First-principles data

formula  symmetry  theory  remark  result
La6Ge2AsTe3  C2/m  r2SCAN+rVV10  -  magnetic moment 0.00 μB/formula unit
NaTl2BiF6  Fm-3m  HSE06 hybrid DFT  -  total spin moment 0.00 μB/formula unit
Au2CuAl  Fm-3m  r2SCAN meta-GGA  -  total magnetic moment 0.00 μB per formula unit
CaCu5-type LaNi5  -  DFT-LDA  -  magnetic moment 0.00 μB/formula unit
népouite (Ni3Si2O5(OH)4)  P31m  r2SCAN meta-GGA  the magnetic order is undecided  total magnetic moment per formula unit 6.00 μB
YRhSi  Pnma  r2SCAN meta-GGA  -  magnetic moment 0.00 μB/formula unit
Na2BaSrH6  R3  r2SCAN meta-GGA  -  net moment 0.00 μB/formula unit
CuV4O11  Cm  r2SCAN+U+rVV10  the magnetic order is undecided  magnetic moment 1.00 μB/formula unit